Computed values

Au1 Br1 O1 Rb4 [I4mm] by r2SCAN+rVV10 shifted to the HSE06 gap → theoretical E_onset − Eg 0.10 eV, photon energy hν at the 10 per micron onset of direct absorption 3.41 eV, 589 nm absorption coefficient due to k-conserving transitions 1.4 per μm, ideal solar cell efficiency η (thickness L = 0.5 μm, direct absorption) 24.0 %
Ag1 Ca1 F6 Zn1 [P4₂nm] by r2SCAN shifted to the HSE06 gap → theoretical E_onset − Eg 0.00 eV, 589 nm absorption coefficient due to k-conserving transitions 0.00 per μm, ideal solar cell efficiency η (thickness L = 0.5 μm, direct absorption) 9.8 %
Na2 O6 Os1 Sr1 [P2₁/c] by r2SCAN shifted to the HSE06 gap → theoretical E_onset − Eg 0.38 eV, photon energy hν at the 10 per micron onset of direct absorption 2.75 eV, 589 nm absorption coefficient due to k-conserving transitions 0.00 per μm, ideal solar cell efficiency η (thickness L = 0.5 μm, direct absorption) 10.6 %
Ag2TcO2F4 [C2/m] by r2SCAN shifted to the HSE06 gap → theoretical E_onset − Eg 0.26 eV, photon energy hν at the 10 per micron onset of direct absorption 2.19 eV, 589 nm absorption coefficient due to k-conserving transitions 0.00 per μm, ideal solar cell efficiency η (thickness L = 0.5 μm, direct absorption) 17.2 %
Lu1 O13 Pb4 Sb3 [R3m] by r2SCAN shifted to the HSE06 gap → theoretical E_onset − Eg 0.59 eV, photon energy hν at the 10 per micron onset of direct absorption 4.17 eV, 589 nm absorption coefficient due to k-conserving transitions 0.00 per μm, ideal solar cell efficiency η (thickness L = 0.5 μm, direct absorption) 2.8 %
Bi3SeBr7 [P3m1] by r2SCAN shifted to the HSE06 gap+SOC → theoretical E_onset − Eg 0.14 eV, photon energy hν at the 10 per micron onset of direct absorption 2.47 eV, 589 nm absorption coefficient due to k-conserving transitions 0.00 per μm, ideal solar cell efficiency η (thickness L = 0.5 μm, direct absorption) 15.6 %
Ga1 P2 Rb3 [Ibam] by r2SCAN+rVV10 shifted to the HSE06 gap → theoretical E_onset − Eg 0.25 eV, photon energy hν at the 10 per micron onset of direct absorption 2.24 eV, 589 nm absorption coefficient due to k-conserving transitions 8.4 per μm, ideal solar cell efficiency η (thickness L = 0.5 μm, direct absorption) 25.1 %
SrPrCuSe3 [Pnma] by r2SCAN+rVV10 shifted to the HSE06 gap (remark: 4f levels left out) → theoretical E_onset − Eg 0.47 eV, photon energy hν at the 10 per micron onset of direct absorption 3.33 eV, 589 nm absorption coefficient due to k-conserving transitions 0.22 per μm, ideal solar cell efficiency η (thickness L = 0.5 μm, direct absorption) 13.9 %
Fe3 Mn1 Te4 [Cm] by r2SCAN shifted to the HSE06 gap → theoretical E_onset − Eg 0.20 eV, photon energy hν at the 10 per micron onset of direct absorption 1.78 eV, 589 nm absorption coefficient due to k-conserving transitions 19 per μm, ideal solar cell efficiency η (thickness L = 0.5 μm, direct absorption) 26.4 %
AuRhO2 [P63/mmc] by r2SCAN shifted to the HSE06 gap → theoretical E_onset − Eg 0.84 eV, photon energy hν at the 10 per micron onset of direct absorption 2.65 eV, 589 nm absorption coefficient due to k-conserving transitions 0.00 per μm, ideal solar cell efficiency η (thickness L = 0.5 μm, direct absorption) 7.1 %
Al2 As4 Sr3 [C2/c] by r2SCAN+rVV10 shifted to the HSE06 gap → theoretical E_onset − Eg 0.53 eV, photon energy hν at the 10 per micron onset of direct absorption 2.66 eV, 589 nm absorption coefficient due to k-conserving transitions 0.46 per μm, ideal solar cell efficiency η (thickness L = 0.5 μm, direct absorption) 15.7 %
Li3CeBi2Se6 [C2/m] by r2SCAN shifted to the HSE06 gap → theoretical E_onset − Eg 1.34 eV, photon energy hν at the 10 per micron onset of direct absorption 4.17 eV, 589 nm absorption coefficient due to k-conserving transitions 0.00 per μm, ideal solar cell efficiency η (thickness L = 0.5 μm, direct absorption) 1.7 %
Rb2K2HgAs2 [R-3m] by r2SCAN+rVV10 shifted to the HSE06 gap → theoretical E_onset − Eg 0.76 eV, photon energy hν at the 10 per micron onset of direct absorption 2.43 eV, 589 nm absorption coefficient due to k-conserving transitions 1.3 per μm, ideal solar cell efficiency η (thickness L = 0.5 μm, direct absorption) 16.1 %
T′-phase Sm₂CuO₄ by r2SCAN shifted to the HSE06 gap (remark: 4f levels left out) → theoretical E_onset − Eg 0.79 eV, photon energy hν at the 10 per micron onset of direct absorption 3.26 eV, 589 nm absorption coefficient due to k-conserving transitions 0.00 per μm, ideal solar cell efficiency η (thickness L = 0.5 μm, direct absorption) 2.1 %
Ca1 Cl6 Na1 Ru1 [P3̄1c] by r2SCAN+rVV10 shifted to the HSE06 gap → theoretical E_onset − Eg 0.03 eV, photon energy hν at the 10 per micron onset of direct absorption 3.97 eV, 589 nm absorption coefficient due to k-conserving transitions 0.00 per μm, ideal solar cell efficiency η (thickness L = 0.5 μm, direct absorption) 11.1 %
Ca3 Ga2 P4 [C2/c] by r2SCAN shifted to the HSE06 gap → theoretical E_onset − Eg 0.68 eV, photon energy hν at the 10 per micron onset of direct absorption 2.77 eV, 589 nm absorption coefficient due to k-conserving transitions 0.30 per μm, ideal solar cell efficiency η (thickness L = 0.5 μm, direct absorption) 13.1 %
Cd1 P2 Rb2 Sr1 [Pmc2₁] by r2SCAN+rVV10 shifted to the HSE06 gap → theoretical E_onset − Eg 0.06 eV, photon energy hν at the 10 per micron onset of direct absorption 2.49 eV, 589 nm absorption coefficient due to k-conserving transitions 5.1 per μm, ideal solar cell efficiency η (thickness L = 0.5 μm, direct absorption) 30.1 %
Au1 Rb1 Se2 Zn1 [Cmme] by r2SCAN+rVV10 shifted to the HSE06 gap → theoretical E_onset − Eg 0.38 eV, photon energy hν at the 10 per micron onset of direct absorption 3.14 eV, 589 nm absorption coefficient due to k-conserving transitions 0.00 per μm, ideal solar cell efficiency η (thickness L = 0.5 μm, direct absorption) 7.1 %
Ag1 Au1 Se1 [Cmcm] by r2SCAN shifted to the HSE06 gap → theoretical E_onset − Eg 0.06 eV, photon energy hν at the 10 per micron onset of direct absorption 2.61 eV, 589 nm absorption coefficient due to k-conserving transitions 1.2 per μm, ideal solar cell efficiency η (thickness L = 0.5 μm, direct absorption) 22.7 %
I1 O2 U1 [Cmcm] by r2SCAN+rVV10 shifted to the HSE06 gap → theoretical E_onset − Eg 0.50 eV, photon energy hν at the 10 per micron onset of direct absorption 2.44 eV, 589 nm absorption coefficient due to k-conserving transitions 0.58 per μm, ideal solar cell efficiency η (thickness L = 0.5 μm, direct absorption) 16.1 %
Dy1 I1 Te1 [Pmmn] by r2SCAN+rVV10 shifted to the HSE06 gap (remark: 4f levels left out) → theoretical E_onset − Eg 0.79 eV, photon energy hν at the 10 per micron onset of direct absorption 2.97 eV, 589 nm absorption coefficient due to k-conserving transitions 0.00 per μm, ideal solar cell efficiency η (thickness L = 0.5 μm, direct absorption) 5.8 %
Mn2 Na3 S6 Ta1 [C2/m] by r2SCAN shifted to the HSE06 gap → theoretical E_onset − Eg 0.10 eV, photon energy hν at the 10 per micron onset of direct absorption 1.87 eV, 589 nm absorption coefficient due to k-conserving transitions 30 per μm, ideal solar cell efficiency η (thickness L = 0.5 μm, direct absorption) 28.2 %
Sr2NbO3N [Cmcm] by r2SCAN shifted to the HSE06 gap → theoretical E_onset − Eg 0.01 eV, photon energy hν at the 10 per micron onset of direct absorption 3.61 eV, 589 nm absorption coefficient due to k-conserving transitions 4.3 per μm, ideal solar cell efficiency η (thickness L = 0.5 μm, direct absorption) 31.4 %
Mn1 Rb1 Se3 Ti1 [P2₁/m] by r2SCAN+rVV10 shifted to the HSE06 gap → theoretical E_onset − Eg 0.20 eV, photon energy hν at the 10 per micron onset of direct absorption 2.20 eV, 589 nm absorption coefficient due to k-conserving transitions 3.5 per μm, ideal solar cell efficiency η (thickness L = 0.5 μm, direct absorption) 24.8 %
Lu2 Pb1 Se4 [Pnma] by r2SCAN shifted to the HSE06 gap+SOC → theoretical E_onset − Eg 0.44 eV, photon energy hν at the 10 per micron onset of direct absorption 2.78 eV, 589 nm absorption coefficient due to k-conserving transitions 0.00 per μm, ideal solar cell efficiency η (thickness L = 0.5 μm, direct absorption) 11.6 %
K4AsBr [I41/amd] by r2SCAN+rVV10 shifted to the HSE06 gap → theoretical E_onset − Eg 0.17 eV, photon energy hν at the 10 per micron onset of direct absorption 1.93 eV, 589 nm absorption coefficient due to k-conserving transitions 13 per μm, ideal solar cell efficiency η (thickness L = 0.5 μm, direct absorption) 19.9 %
Cu1 Fe1 O4 Rh1 [C222₁] by r2SCAN+U shifted to the HSE06 gap → theoretical E_onset − Eg 0.22 eV, photon energy hν at the 10 per micron onset of direct absorption 2.19 eV, 589 nm absorption coefficient due to k-conserving transitions 0.00 per μm, ideal solar cell efficiency η (thickness L = 0.5 μm, direct absorption) 17.9 %
Br4 F2 K2 W1 [C2/m] by r2SCAN+U+rVV10 shifted to the HSE06 gap → theoretical E_onset − Eg 1.38 eV, photon energy hν at the 10 per micron onset of direct absorption 3.52 eV, 589 nm absorption coefficient due to k-conserving transitions 0.00 per μm, ideal solar cell efficiency η (thickness L = 0.5 μm, direct absorption) 4.4 %
La1 Np3 Rb4 S8 [R3̄m] by r2SCAN+rVV10 shifted to the HSE06 gap → theoretical E_onset − Eg 0.08 eV, photon energy hν at the 10 per micron onset of direct absorption 2.18 eV, 589 nm absorption coefficient due to k-conserving transitions 9.2 per μm, ideal solar cell efficiency η (thickness L = 0.5 μm, direct absorption) 28.1 %
Br2 Cl1 K5 O1 [Immm] by r2SCAN+rVV10 shifted to the HSE06 gap → theoretical E_onset − Eg 0.67 eV, photon energy hν at the 10 per micron onset of direct absorption 6.06 eV, 589 nm absorption coefficient due to k-conserving transitions 0.00 per μm, ideal solar cell efficiency η (thickness L = 0.5 μm, direct absorption) 4.1 %
Bi2 Cs1 K1 Sn2 [P3m1] by r2SCAN+rVV10 shifted to the HSE06 gap → theoretical E_onset − Eg 0.10 eV, photon energy hν at the 10 per micron onset of direct absorption 1.40 eV, 589 nm absorption coefficient due to k-conserving transitions 34 per μm, ideal solar cell efficiency η (thickness L = 0.5 μm, direct absorption) 1.0 %
Ag2 As2 K3 Na1 [Pm] by r2SCAN+rVV10 shifted to the HSE06 gap → theoretical E_onset − Eg 0.45 eV, photon energy hν at the 10 per micron onset of direct absorption 2.19 eV, ideal solar cell efficiency η (thickness L = 0.5 μm, direct absorption) 17.5 %